Formula; Symmetry; Method; Result
BO4V; I4_1/amd; r2SCAN; "volume of the unit cell (Z = 4) 190.0 Å³; volume per atom 7.918 Å³"
ordered CoGe0.5Si0.5; Pmma; PBE; unit cell volume (8 atoms) 97.58 Å³
ScZr2V; Pmm2; PET-OMat-S (machine-learned potential); "volume of the conventional unit cell 84.90 Å³; number of atoms in the cell 4"
lithium metagermanate (Li2GeO3); Aem2; r2SCAN; "volume of the unit cell (Z = 4) 263.8 Å³; volume per atom 10.99 Å³"
AuCu3-type In3Y; -; CHGNet 0.3.0 (machine-learned potential); cell volume (4 atoms) 100.6 Å³
Cr4Cu2MgS8; R-3m; r2SCAN; "cell volume V (hexagonal axes) 756.4 Å³; number of formula units Z 3"
MgPbSe2; Pmmn; rev-vdW-DF2; "cell volume V 201.7 Å³; number of atoms in the cell 8"
silver copper sulfide (AgCuS); Pnma; r²SCAN+D3(BJ)-ATM; "cell volume 208.3 Å³; number of formula units Z 4; volume per atom 17.36 Å³"
In2STe2; I4_1md; MACE-MPA-0+D3(BJ) (machine-learned potential); "cell volume V 781.4 Å³; number of formula units Z 4"
W2Mo2C3O2; R-3m; r2SCAN; "unit-cell volume (hexagonal axes) 588.6 Å³; number of atoms in the cell 54"
Fe2NiRu; P4/mmm; SevenNet-l3i5 (machine-learned potential); "volume of the unit cell 48.51 Å³; number of formula units Z 1"
AsFe3Pt3Sb2; P-6; PBE; volume of the unit cell (Z = 1) 147.8 Å³